DFT results

AlPS<sub>4</sub> in I222 by r²SCAN+rVV10 -> Al-projected ⟨ω<sub>ph</sub>⟩ 325 cm⁻¹, P-projected ⟨ω<sub>ph</sub>⟩ 410 cm⁻¹, S-projected ⟨ω<sub>ph</sub>⟩ 252 cm⁻¹